Calculated properties

AgTaF6 (P4_2/mcm, No. 132) | rSCAN (remark: doubtful: it includes the strain energy of another functional's geometry) | heat of formation: -3.0 eV atom⁻¹